| formula | symmetry | system | theory | remark | result |
|---|---|---|---|---|---|
| CaIrSn | P4/nmm, No. 129 | 1.5 GPa | r2SCAN+SOC | - | density of states N(E) averaged over approximately EF ± 0.2 eV 0.473 states/eV per atom |
| β-NaFeO2 | - | - | revPBE | - | theoretical band gap 1.69 eV |
| Rb2NiSnBr6 | Fm-3m | - | r2SCAN+U+rVV10 shifted to the HSE06 gap | - | α_direct at λ = 589 nm 0.00 per μm; photovoltaic efficiency limit of a 0.5 μm film from direct optical transitions 18.3 % |
| hexagonal Y2O2S | P-3m1, No. 164 | hydrogen in an interstitial position, in the growth regime where the defect forms most readily | r2SCAN with HSE06 band edges | further charges may be stable | ΔEf(q = +1) with the Fermi energy at the VBM -0.44 eV; ΔEf(q = -1) with the Fermi energy at the VBM 3.98 eV |
| ThV4O12 | Pbcn, No. 60 | - | DFT (r2SCAN) | - | shear modulus G 20 GPa; tensile modulus 46 GPa |
| ErCo3Si2 | P63/mmc | - | DFT (r2SCAN) | 4f moments left out | net magnetic moment μ 0.00 μ_B/atom |
| Na2CuGaF7 | C2/c | - | DFT (r2SCAN) | - | electron effective mass along the a axis 10 m0; electron mass parallel to the b-axis 14 m0 |
| WSeTe on In2Se3-oct | - | - | r2SCAN+rVV10 with HSE06 band edges | unreliable, as it has next to no gap | conduction band offset ΔEc (positive if lower in In2Se3-oct) 1.578 eV |